Calculated properties

GGA-PBEsol run on cubic perovskite CsCdF3 (Pm-3m) finished: unit cell volume = 89.14 Å³, number of formula units Z = 1
mBEEF run on Ba2AgCuSb2 (P-6m2) finished: unit cell volume = 183.8 Å³, number of atoms in the cell = 6, volume per atom = 30.63 Å³
GGA-PBEsol run on Sc6As3Sb2Bi (C2/m) finished: cell volume V (24 atoms) = 535.8 Å³
PET-MAD-S 1.6 (machine-learned potential) run on Cu2HgPbS4 (I-42m) finished: unit cell volume = 355.1 Å³, number of formula units Z = 2, volume per atom = 22.19 Å³
r²SCAN run on Ca2H3PO6 (P-62m) finished: cell volume V (12 atoms) = 124.9 Å³
MACE-MPA-0 (machine-learned potential) run on Ge5Sn (No. 65) (remark: doubtful: it relaxed to a cell whose proportions differ from the given one's by over 8%) finished: unit cell volume = 251.3 Å³, number of formula units Z = 2
HSE run on Lu2NbO8V (No. 82) finished: volume of the unit cell (Z = 2) = 282.5 Å³
r2SCAN+D4 run on Hf2Zr2C3Cl2 (P-3m1) finished: unit cell volume (Z = 1) = 141.5 Å³
GGA-PBEsol run on CNTaW (No. 8) finished: unit-cell volume (16 atoms) = 168.4 Å³
GGA-PBE run on BaZrS3 (P63/mmc) finished: unit cell volume = 258.9 Å³, number of atoms in the cell = 10
HISS+SOC run on HgGa2PbBr4 (C2/m) finished: unit cell volume (Z = 2) = 510.6 Å³
rigid-ion Morse (force field) run on Ba2CaTi3O9 (P-3m1) finished: unit-cell volume = 185.5 Å³, number of formula units Z = 1
PET-OMat-S (machine-learned potential) run on Ge2MnNiY (No. 22) finished: unit cell volume = 336.6 Å³, number of atoms in the cell = 20
HSE12s run on Ge5Pb3 (No. 25) finished: cell volume V = 234.0 Å³, number of formula units Z = 1, volume per atom = 29.25 Å³
PBE+D3(BJ) run on S5SeSn3 (No. 8) finished: unit cell volume (18 atoms) = 415.4 Å³, volume per atom = 23.08 Å³
r²SCAN run on CdIrLi4O6 (No. 5) finished: volume of the conventional unit cell (24 atoms) = 240.5 Å³